DFT results

SbGaS3 (space group R3m, no. 160)
functional: PET-OMAD-S+D3(BJ) (machine-learned potential)
C44: 15.09 GPa
Poisson's ratio νH in the Hill approximation: 0.376

Cd3Zn3S4Se2 (space group P3m1)
functional: Stillinger-Weber (force field)
C44: 32.18 GPa
Poisson's ratio νH in the Hill approximation: 0.276
polycrystalline longitudinal sound velocity: 4.929 km/s
transverse elastic wave velocity in the polycrystal: 2.743 km/s
elastic Debye temperature θD: 318.7 K

Hf2TaCo9 (space group R-3m, no. 166)
functional: PET-OMat-S (machine-learned potential)
C44: 75.54 GPa
Poisson's ratio νH in the Hill approximation: 0.303
polycrystalline longitudinal sound velocity: 4.966 km/s
transverse elastic wave velocity in the polycrystal: 2.639 km/s
elastic Debye temperature θD: 376.6 K

LaAlGa2O6 (space group R-3, no. 148)
functional: SevenNet-0 (machine-learned potential)
C44: 38.08 GPa
Poisson's ratio νH in the Hill approximation: 0.317
polycrystalline longitudinal sound velocity: 6.457 km/s
transverse elastic wave velocity in the polycrystal: 3.342 km/s
elastic Debye temperature θD: 476.8 K